Simulation summary

Calculations on a randomly substituted solid solution of Ta0.25Nb0.75 (space group Im-3m) with DFT-r2SCAN yield a mean nearest-neighbour Ta–Ta distance of 2.88 Å, a mean Ta–Nb NN distance of 2.87 Å and a mean nearest-neighbour Nb–Nb distance of 2.86 Å.
Calculations on a randomly substituted solid solution of Ni0.5Co0.5Ta2O6 (space group P42/mnm) with r2SCAN+U yield a mean Ni–O NN distance of 2.09 Å and a mean Co–O NN distance of 2.11 Å.
Calculations on a randomly substituted solid solution of Lu0.75Sc0.25VO4 (space group I41/amd) with DFT-r2SCAN yield a mean Lu–O NN distance of 2.32 Å and a mean Sc–O NN distance of 2.26 Å.
With DFT-r2SCAN, we obtain for a randomly substituted solid solution of Mn0.25Co0.75B (space group Pnma) a mean Mn–B NN distance of 2.15 Å and a mean Co–B NN distance of 2.12 Å.